DFT results

Crystal; Space group; Functional; Result
face-centered cubic Sc; -; PBE; "unit-cell volume (4 atoms) 98.89 Å³; volume per atom 24.72 Å³"
monoclinic WMoGe2Si2; #12; PET-MAD-S 1.6 (machine-learned potential); "unit cell volume 169.7 Å³; number of formula units Z 2"
ZrPd8; I4/mmm; r2SCAN; volume of the conventional unit cell (Z = 2) 278.5 Å³
orthorhombic SrZrO3; #74; r2SCAN; cell volume V (Z = 4) 310.5 Å³